Simulation summary

compound; space group; theory; remark; total magnetic moment [μB per formula unit]
TiTaMn4; P-3m1; r²SCAN; "doubtful; another spin order may be lower"; 4.09
Ca7Cu8MgO16; P-4m2; HSE; -; 0.00
LiCaTiH6; F-43m; DFT-LDA; another spin order may be lower; 1.00
Ba2Ir2S5; R-3m; r²SCAN; -; 0.00
FeCo3Ni3; P6_3/m; r²SCAN; -; 10.13
SrMg2Te3; Pnma; r2SCAN+rVV10; -; 0.00
Co2Sn2Ge; Cmcm; r²SCAN; the magnetic order is undecided; 0.00
HfZr2VO8; Amm2; r²SCAN; another spin order may be lower; 1.00
Mn2SnS4; Cmmm; rev-vdW-DF2+SOC; -; 0.00
BaNiSe2O8; R-3; MS0; -; 2.00
TaFe2B4; Immm; GGA-PBEsol; other calculations of this phase find no net moment; 1.83
Ti5VIr2; P-4m2; r²SCAN; -; 0.00
BiTe3; C2; r2SCAN+rVV10; -; 0.00
PuFe2GeC; Cmcm; r²SCAN; -; 0.00
HfFeH; Pmma; SOGGA; another spin order may be lower; 0.94
SrCa2SbO6; P1; r²SCAN; -; 0.00
NaMo6S8; R-3; r²SCAN; -; 0.00
TaIrCoNi; Pmmm; TPSS; -; 0.75
Pd7Au5; C2/m; r²SCAN; -; 0.00
Mg2Ta2O7; C2/m; r²SCAN; -; 0.00
Sn2SbTe2; R3m; r2SCAN+rVV10; -; 0.00
CsTlCl3; Fm-3m; HSEsol; -; 0.00
BaCrH3; Pm-3m; r2SCAN+rVV10; -; 4.53
WO3; Fd-3m; r2SCAN+rVV10; -; 0.00
VAuAl; P6_3/mmc; HSE; not the ground state; 2.68
VPd5Pt4; C2/m; r²SCAN; -; 0.00
Ac2IrTl4In4; I4/mmm; r²SCAN; -; 0.00
PbTiN2; P-6m2; GGA-PBE; another spin order may be lower; 1.00
MgFeC2; P63/mmc; r²SCAN; -; 0.00
InGa4Sb5; Imm2; HSE; -; 0.00
NiSb2O4; P4_2/mbc; r2SCAN+U+rVV10; -; 0.00
Ba2CaTeO6; Fm-3m; r2SCAN+rVV10; -; 0.00